Calculations on ordered Hg0.5Zn0.5Se (space group P-4m2) (at 6 GPa) with r²SCAN yield a relative volume variation of -8.194 %.